Calculated properties

- CaF₁₀Te₂ (C2/c): r2SCAN+rVV10 valence-band density-of-states effective mass 6.1 m_0, valence-band effective DOS at 300 K 3.7e+20 cm⁻³, valence-band separation Ev1 − Ev2 0.00 eV
- Ti(SO₄)₂·2H₂O (P2₁/c): r2SCAN+rVV10 valence-band density-of-states effective mass 5.6 m_0, valence-band effective DOS at 300 K 3.3e+20 cm⁻³, valence-band separation Ev1 − Ev2 0.00 eV
- alpha-uranyl hydroxide: r2SCAN+rVV10 valence-band density-of-states effective mass 2.4 m_0, valence-band effective DOS at 300 K 9.5e+19 cm⁻³, valence-band separation Ev1 − Ev2 0.03 eV
- ILaPo (Pmmn): r2SCAN+rVV10 valence-band density-of-states effective mass 1.7 m_0, valence-band effective DOS at 300 K 5.5e+19 cm⁻³, valence-band separation Ev1 − Ev2 0.01 eV